DFT results

Li3RhH4 (space group Cmcm) by r2SCAN with spin–orbit coupling (remark: The undoped crystal's own electrons and holes change the coefficient by 10 μV/K or more up to 10¹⁹ per cm³ at 600 K and up to 10²⁰ at 900 K, and the second set's often at heavier doping and lower temperature too. Those values, of which some even have their sign reversed, hang on the gap, and on giving electrons and holes the same relaxation time. r2SCAN usually makes a gap too narrow. HSE06 gives these bands a gap of 1.00 eV) -> intrinsic Saa(300 K) -120 μV K⁻¹, intrinsic Saa(600 K) -32 μV K⁻¹, intrinsic Saa(900 K) -13 μV K⁻¹, Seebeck coefficient along b at zero doping and T = 300 K -886 μV K⁻¹, Seebeck coefficient along b at zero doping and T = 600 K -481 μV K⁻¹, Seebeck coefficient along b at zero doping and T = 900 K -353 μV K⁻¹
BaSrMgBi2 (space group Cmc21) by HSE06 with spin–orbit coupling -> intrinsic Saa(300 K) -396 μV K⁻¹, intrinsic Saa(600 K) -235 μV K⁻¹, intrinsic Saa(900 K) -179 μV K⁻¹, Seebeck coefficient along b at zero doping and T = 900 K 99 μV K⁻¹
Ag2CdGeTe2Se2 (space group No. 5) by r2SCAN with spin–orbit coupling (remark: The undoped crystal's own electrons and holes change the coefficient by 10 μV/K or more up to 10¹⁹ per cm³ at 600 K and up to 10²⁰ at 900 K, and the second set's often at heavier doping and lower temperature too. Those values, of which some even have their sign reversed, hang on the gap, and on giving electrons and holes the same relaxation time. r2SCAN usually makes a gap too narrow. HSE06 gives these bands a gap of 0.67 eV) -> undoped Seebeck coefficient at 300 K -320 μV K⁻¹, undoped Seebeck coefficient at 600 K -168 μV K⁻¹, undoped Seebeck coefficient at 900 K -122 μV K⁻¹
CaLaON (space group No. 123) by r2SCAN with spin–orbit coupling (remark: The undoped crystal's own electrons and holes change the coefficient by 10 μV/K or more up to 10¹⁹ per cm³ at 600 K and up to 10²⁰ at 900 K, and the second set's often at heavier doping and lower temperature too. Those values, of which some even have their sign reversed, hang on the gap, and on giving electrons and holes the same relaxation time. r2SCAN usually makes a gap too narrow. HSE06 gives these bands a gap of 0.90 eV) -> undoped Seebeck coefficient at 300 K -133 μV K⁻¹, undoped Seebeck coefficient at 600 K -89 μV K⁻¹, undoped Seebeck coefficient at 900 K -74 μV K⁻¹
In2AlAsSe3 (space group No. 8) by r2SCAN with spin–orbit coupling (remark: The undoped crystal's own electrons and holes change the coefficient by 10 μV/K or more up to 10¹⁸ per cm³ at 900 K, and the second set's often at heavier doping and lower temperature too. Those values hang on the gap, and on giving electrons and holes the same relaxation time. r2SCAN usually makes a gap too narrow. HSE06 gives these bands a gap of 1.36 eV) -> undoped thermopower at 600 K with ∇T along the direction of best electrical conduction -268 μV K⁻¹, undoped thermopower at 900 K with ∇T along the direction of best electrical conduction -172 μV K⁻¹, thermopower S at 600 K (undoped, direction of second-highest electrical conductivity) -726 μV K⁻¹, thermopower S at 900 K (undoped, direction of second-highest electrical conductivity) -515 μV K⁻¹, thermopower S at 600 K (undoped, direction of third-highest electrical conductivity) -768 μV K⁻¹, thermopower S at 900 K (undoped, direction of third-highest electrical conductivity) -524 μV K⁻¹
Nb2S9 (space group No. 2) by r2SCAN with spin–orbit coupling (remark: The undoped crystal's own electrons and holes change the coefficient by 10 μV/K or more up to 10¹⁸ per cm³ at 900 K, and the second set's often at heavier doping and lower temperature too. Those values hang on the gap, and on giving electrons and holes the same relaxation time. r2SCAN usually makes a gap too narrow. HSE06 gives these bands a gap of 2.04 eV) -> undoped thermopower at 600 K with ∇T along the direction of best electrical conduction -685 μV K⁻¹, undoped thermopower at 900 K with ∇T along the direction of best electrical conduction -467 μV K⁻¹, thermopower S at 600 K (undoped, direction of second-highest electrical conductivity) -517 μV K⁻¹, thermopower S at 900 K (undoped, direction of second-highest electrical conductivity) -398 μV K⁻¹
Ba2MgSeO6 (space group No. 225) by r2SCAN with spin–orbit coupling -> undoped Seebeck coefficient at 900 K -620 μV K⁻¹
Sc3InS6 (space group No. 146) by r2SCAN with spin–orbit coupling -> undoped Seebeck coefficient at 900 K -214 μV K⁻¹
Cu2SiSe3 (space group No. 9) by r2SCAN with spin–orbit coupling (remark: The undoped crystal's own electrons and holes change the coefficient by 10 μV/K or more up to 10¹⁸ per cm³ at 600 K and up to 10¹⁹ at 900 K, and the second set's often at heavier doping and lower temperature too. Those values, of which some even have their sign reversed, hang on the gap, and on giving electrons and holes the same relaxation time. r2SCAN usually makes a gap too narrow. HSE06 gives these bands a gap of 1.37 eV) -> undoped thermopower at 600 K with ∇T along the direction of best electrical conduction -254 μV K⁻¹, undoped thermopower at 900 K with ∇T along the direction of best electrical conduction -180 μV K⁻¹, thermopower S at 600 K (undoped, direction of second-highest electrical conductivity) -425 μV K⁻¹, thermopower S at 900 K (undoped, direction of second-highest electrical conductivity) -285 μV K⁻¹, thermopower S at 600 K (undoped, direction of third-highest electrical conductivity) -458 μV K⁻¹, thermopower S at 900 K (undoped, direction of third-highest electrical conductivity) -262 μV K⁻¹
spinel CdSc2S4 by r2SCAN with spin–orbit coupling -> undoped Seebeck coefficient at 900 K -315 μV K⁻¹
HgZn3Se4 (space group No. 31) by r2SCAN with spin–orbit coupling -> undoped Seebeck coefficient at 600 K -714 μV K⁻¹, undoped Seebeck coefficient at 900 K -474 μV K⁻¹
Bi3ScSe6 (space group No. 11) by r2SCAN with spin–orbit coupling (remark: The undoped crystal's own electrons and holes change the coefficient by 10 μV/K or more up to 10¹⁹ per cm³ at 600 K and up to 10²⁰ at 900 K, and the second set's often at heavier doping and lower temperature too. Those values, of which some even have their sign reversed, hang on the gap, and on giving electrons and holes the same relaxation time. r2SCAN usually makes a gap too narrow. HSE06 gives these bands a gap of 0.56 eV) -> undoped Seebeck coefficient at 300 K -222 μV K⁻¹, undoped Seebeck coefficient at 600 K -142 μV K⁻¹, undoped Seebeck coefficient at 900 K -103 μV K⁻¹
LuBiO4 (space group No. 13) by r2SCAN with spin–orbit coupling (remark: The undoped crystal's own electrons and holes change the coefficient by 10 μV/K or more up to 10¹⁹ per cm³ at 900 K, and the second set's often at heavier doping and lower temperature too. Those values, of which some even have their sign reversed, hang on the gap, and on giving electrons and holes the same relaxation time. r2SCAN usually makes a gap too narrow. HSE06 gives these bands a gap of 2.06 eV) -> undoped Seebeck coefficient at 600 K -640 μV K⁻¹, undoped Seebeck coefficient at 900 K -436 μV K⁻¹
thorium oxide sulfide (space group No. 129) by r2SCAN with spin–orbit coupling -> intrinsic Saa(900 K) -266 μV K⁻¹, Sc (undoped, 900 K) 51 μV K⁻¹
chalcopyrite cadmium tin diarsenide (space group No. 122) by r2SCAN with spin–orbit coupling (remark: The undoped crystal's own electrons and holes change the coefficient by 10 μV/K or more up to 10¹⁹ per cm³ at 300 K, up to 10¹⁹ at 600 K and up to 10²⁰ at 900 K, and the second set's often at heavier doping and lower temperature too. Those values, of which some even have their sign reversed, hang on the gap, and on giving electrons and holes the same relaxation time. r2SCAN usually makes a gap too narrow. HSE06 gives these bands a gap of 0.25 eV) -> intrinsic Saa(300 K) -73 μV K⁻¹, intrinsic Saa(600 K) -65 μV K⁻¹, intrinsic Saa(900 K) -55 μV K⁻¹, Sc (undoped, 300 K) -81 μV K⁻¹, Sc (undoped, 600 K) -63 μV K⁻¹, Sc (undoped, 900 K) -53 μV K⁻¹
cristobalite-like germanium(IV) selenide (space group No. 122) by r2SCAN with spin–orbit coupling -> intrinsic Saa(900 K) -246 μV K⁻¹, Sc (undoped, 900 K) -430 μV K⁻¹
HgBeSe2 (space group No. 122) by HSE06 with spin–orbit coupling -> undoped Seebeck coefficient at 900 K -625 μV K⁻¹
SrZnSbF (space group No. 129) by r2SCAN with spin–orbit coupling (remark: The undoped crystal's own electrons and holes change the coefficient by 10 μV/K or more up to 10¹⁹ per cm³ at 300 K, up to 10²⁰ at 600 K and up to 10²⁰ at 900 K, and the second set's often at heavier doping and lower temperature too. Those values, of which some even have their sign reversed, hang on the gap, and on giving electrons and holes the same relaxation time. r2SCAN usually makes a gap too narrow. HSE06 gives these bands a gap of 0.35 eV) -> undoped Seebeck coefficient at 300 K -45 μV K⁻¹, undoped Seebeck coefficient at 600 K -33 μV K⁻¹, undoped Seebeck coefficient at 900 K -17 μV K⁻¹
Tl6TeO12 (space group No. 148) by r2SCAN with spin–orbit coupling (remark: The undoped crystal's own electrons and holes change the coefficient by 10 μV/K or more up to 10²⁰ per cm³ at 300 K, up to 10²¹ at 600 K and up to 10²¹ at 900 K, and the second set's often at heavier doping and lower temperature too. Those values, of which some even have their sign reversed, hang on the gap, and on giving electrons and holes the same relaxation time. r2SCAN usually makes a gap too narrow. HSE06 gives these bands a gap of 0.81 eV; The holes are so heavy that they may hop rather than move in bands, which the calculation assumes) -> intrinsic Saa(300 K) -130 μV K⁻¹, intrinsic Saa(600 K) -102 μV K⁻¹, intrinsic Saa(900 K) -95 μV K⁻¹, Sc (undoped, 300 K) -120 μV K⁻¹, Sc (undoped, 600 K) -95 μV K⁻¹, Sc (undoped, 900 K) -90 μV K⁻¹
LiNdGe (space group P-62m) by HSE -> undoped Seebeck coefficient at 300 K -37 μV K⁻¹, undoped Seebeck coefficient at 600 K -40 μV K⁻¹, undoped Seebeck coefficient at 900 K -32 μV K⁻¹
Cu2SiTe2Se (space group No. 36) by r2SCAN with spin–orbit coupling (remark: The undoped crystal's own electrons and holes change the coefficient by 10 μV/K or more up to 10¹⁹ per cm³ at 600 K and up to 10²⁰ at 900 K, and the second set's often at heavier doping and lower temperature too. Those values, of which some even have their sign reversed, hang on the gap, and on giving electrons and holes the same relaxation time. r2SCAN usually makes a gap too narrow. HSE06 gives these bands a gap of 0.94 eV) -> Sc (undoped, 300 K) -286 μV K⁻¹, Sc (undoped, 600 K) -134 μV K⁻¹, Sc (undoped, 900 K) -76 μV K⁻¹
Ag2Sc2ZrS6 (space group P-31m) by r2SCAN with spin–orbit coupling (remark: The undoped crystal's own electrons and holes change the coefficient by 10 μV/K or more up to 10¹⁸ per cm³ at 900 K, and the second set's often at heavier doping and lower temperature too. Those values hang on the gap, and on giving electrons and holes the same relaxation time. r2SCAN usually makes a gap too narrow. HSE06 gives these bands a gap of 1.69 eV) -> undoped Seebeck coefficient at 600 K 120 μV K⁻¹, undoped Seebeck coefficient at 900 K 110 μV K⁻¹
TlTbTe2 (space group No. 166) by r2SCAN with spin–orbit coupling (remark: The undoped crystal's own electrons and holes change the coefficient by 10 μV/K or more up to 10¹⁸ per cm³ at 900 K, and the second set's often at heavier doping and lower temperature too. Those values hang on the gap, and on giving electrons and holes the same relaxation time. r2SCAN usually makes a gap too narrow. In the DFT code and without spin-orbit coupling, HSE06 gives these bands a gap of 0.94 eV) -> undoped Seebeck coefficient at 600 K 192 μV K⁻¹, undoped Seebeck coefficient at 900 K 114 μV K⁻¹
Tc2P3 (space group No. 12) by r2SCAN with spin–orbit coupling (remark: The undoped crystal's own electrons and holes change the coefficient by 10 μV/K or more up to 10²¹ per cm³ at 300 K, up to 10²¹ at 600 K and up to 10²¹ at 900 K, and the second set's often at heavier doping and lower temperature too. Those values hang on the overlap, and on giving electrons and holes the same relaxation time. r2SCAN can close a real gap. HSE06 gives these bands no gap) -> undoped Seebeck coefficient at 300 K 7 μV K⁻¹, undoped Seebeck coefficient at 600 K 8 μV K⁻¹, undoped Seebeck coefficient at 900 K 6 μV K⁻¹
Ag2GeP2 (space group I-42d) by r2SCAN with spin–orbit coupling (remark: The undoped crystal's own electrons and holes change the coefficient by 10 μV/K or more up to 10¹⁹ per cm³ at 300 K, up to 10¹⁹ at 600 K and up to 10²⁰ at 900 K, and the second set's often at heavier doping and lower temperature too. Those values, of which some even have their sign reversed, hang on the overlap, and on giving electrons and holes the same relaxation time. r2SCAN can close a real gap. HSE06 gives these bands a gap of 0.19 eV) -> undoped Seebeck coefficient at 300 K -2 μV K⁻¹, undoped Seebeck coefficient at 600 K -8 μV K⁻¹, undoped Seebeck coefficient at 900 K -15 μV K⁻¹
half-Heusler ScNiSb by r2SCAN with spin–orbit coupling (remark: The undoped crystal's own electrons and holes change the coefficient by 10 μV/K or more up to 10¹⁹ per cm³ at 600 K and up to 10²⁰ at 900 K, and the second set's often at heavier doping and lower temperature too. Those values hang on the gap, and on giving electrons and holes the same relaxation time. HSE06 gives these bands a gap of 0.35 eV) -> undoped Seebeck coefficient at 300 K 112 μV K⁻¹, undoped Seebeck coefficient at 600 K 50 μV K⁻¹, undoped Seebeck coefficient at 900 K 29 μV K⁻¹
CaYAgSe3 (space group P21/m) by HSE06 with spin–orbit coupling -> undoped thermopower at 900 K with ∇T along the direction of best electrical conduction -26 μV K⁻¹, thermopower S at 900 K (undoped, direction of second-highest electrical conductivity) -792 μV K⁻¹, thermopower S at 900 K (undoped, direction of third-highest electrical conductivity) -500 μV K⁻¹
C6H4BrCu2N5 (space group No. 9) by r2SCAN with spin–orbit coupling (remark: The undoped crystal's own electrons and holes change the coefficient by 10 μV/K or more up to 10¹⁸ per cm³ at 900 K, and the second set's often at heavier doping and lower temperature too. Those values hang on the gap, and on giving electrons and holes the same relaxation time. r2SCAN usually makes a gap too narrow) -> undoped Seebeck coefficient at 900 K -143 μV K⁻¹
Be2Si2AsP3 (space group No. 5) by r2SCAN with spin–orbit coupling -> undoped Seebeck coefficient at 900 K 13 μV K⁻¹
CdZn2Se3 (space group No. 9) by r2SCAN with spin–orbit coupling -> undoped thermopower at 900 K with ∇T along the direction of best electrical conduction -568 μV K⁻¹, thermopower S at 900 K (undoped, direction of second-highest electrical conductivity) -585 μV K⁻¹, thermopower S at 900 K (undoped, direction of third-highest electrical conductivity) -566 μV K⁻¹
monoclinic zinc diarsenide by HSE06 with spin–orbit coupling -> undoped Seebeck coefficient at 600 K -169 μV K⁻¹, undoped Seebeck coefficient at 900 K -93 μV K⁻¹
Cd3ZnO4 (space group No. 65) by r2SCAN with spin–orbit coupling (remark: The undoped crystal's own electrons and holes change the coefficient by 10 μV/K or more up to 10¹⁹ per cm³ at 300 K, up to 10²⁰ at 600 K and up to 10²⁰ at 900 K, and the second set's often at heavier doping and lower temperature too. Those values, of which some even have their sign reversed, hang on the gap, and on giving electrons and holes the same relaxation time. r2SCAN usually makes a gap too narrow. HSE06 gives these bands a gap of 0.92 eV) -> Sc (undoped, 300 K) -153 μV K⁻¹, Sc (undoped, 600 K) -76 μV K⁻¹, Sc (undoped, 900 K) -50 μV K⁻¹